{"compound": "Sr3CaO4", "space_group": "Pm-3m, #221", "method": "DFT-r2SCAN", "cell volume V [Å³]": 131.2, "number of atoms in the cell": 8, "volume per atom [Å³]": 16.40}
{"compound": "K2PuCl4F2", "space_group": "P-1, #2", "method": "r²SCAN+U", "cell volume V (9 atoms) [Å³]": 231.8, "volume per atom [Å³]": 25.76}
{"compound": "Sr2Li2CuAgO4", "space_group": "C2", "method": "DFT-PBEsol", "cell volume V [Å³]": 568.1, "number of formula units Z": 4}
{"compound": "MgIn2Se2Te2", "space_group": "P1, #1", "method": "DFT-r2SCAN", "cell volume V [Å³]": 227.7, "number of formula units Z": 1}
{"compound": "TlBa2PbO6", "space_group": "C2/m, #12", "method": "r²SCAN+rVV10", "cell volume V (Z = 2) [Å³]": 312.8}
{"compound": "ScMg4Ag", "space_group": "P4/mmm, #123", "method": "DFT-r2SCAN", "cell volume V (6 atoms) [Å³]": 127.5}
{"compound": "ZrTiRu2Te2", "space_group": "P-4m2", "method": "DFT-r2SCAN", "cell volume V [Å³]": 119.2, "number of formula units Z": 1}
{"compound": "ScGa2Al3N6", "space_group": "C2/m, #12", "method": "DFT-PBEsol", "cell volume V (24 atoms) [Å³]": 220.3}
{"compound": "MoWSb3", "space_group": "Cm, #8", "method": "DFT-PBEsol", "cell volume V [Å³]": 414.9, "number of formula units Z": 4, "volume per atom [Å³]": 20.75}
{"compound": "RbK15Bi8Cl40", "space_group": "P1, #1", "method": "HSEsol", "cell volume V (64 atoms) [Å³]": 1735, "volume per atom [Å³]": 27.11}
{"compound": "Hf8Zr8C12F9", "space_group": "P-3m1, #164", "method": "DFT-PBEsol", "cell volume V [Å³]": 469.5, "number of formula units Z": 1}
{"compound": "Ga4P3N", "space_group": "Cm, #8", "method": "GFN1-xTB (tight binding)", "cell volume V (16 atoms) [Å³]": 323.7, "volume per atom [Å³]": 20.23}
{"compound": "Y3FeInS7", "space_group": "P63", "method": "DFT-r2SCAN", "cell volume V (24 atoms) [Å³]": 501.2}
{"compound": "PtCdAg3", "space_group": "Cm, #8", "method": "DFT-PBEsol", "cell volume V [Å³]": 166.8, "number of atoms in the cell": 10}
{"compound": "PbBr3", "space_group": "C2/m, #12", "method": "r²SCAN+rVV10", "cell volume V [Å³]": 561.8, "number of formula units Z": 4, "volume per atom [Å³]": 35.11}
{"compound": "TlFe2S2", "space_group": "Cmmm, #65", "method": "r²SCAN+rVV10", "cell volume V (20 atoms) [Å³]": 383.2}